Ti2Pd3Cu4 [C2/m] by r²SCAN → rigidity modulus 62.2 GPa, Young's modulus E 167 GPa, Poisson coefficient 0.34, density 9.13 g/cm3, bulk modulus (K) 172 GPa, AU 0.93
CrV5O12 [C2] by r2SCAN+U → rigidity modulus 43.1 GPa, Young's modulus E 109 GPa, Poisson coefficient 0.26, density 3.54 g/cm3, bulk modulus (K) 73.7 GPa, AU 0.56
Mn3Pd [P63/mmc] by r²SCAN → rigidity modulus 55 GPa, Young's modulus E 140 GPa
HgInAsSe [R3m] by r2SCAN+rVV10 → rigidity modulus 21 GPa, Young's modulus E 55 GPa
Fe5Co4B2 [I41/amd] by r²SCAN → rigidity modulus 135 GPa, Young's modulus E 333 GPa
Fe6Ge2B [P-62m] by r²SCAN → rigidity modulus 85.7 GPa, Young's modulus E 222 GPa, Poisson coefficient 0.30, density 7.97 g/cm3, bulk modulus (K) 181 GPa, AU 0.25
Na6PbO5 [I4mm] by r²SCAN → rigidity modulus 36.4 GPa, Young's modulus E 92.7 GPa, Poisson coefficient 0.27, density 4.30 g/cm3, bulk modulus (K) 67.5 GPa, AU 0.13
K2FeO4 [Pnma] by r2SCAN+U → rigidity modulus 15 GPa, Young's modulus E 40 GPa